{"compound": "trigonal Cr₆O", "space_group": "No. 162", "method": "PBEsol+DMFT", "electronic heat capacity coefficient γ [mJ/(mol K²)]": 23.835}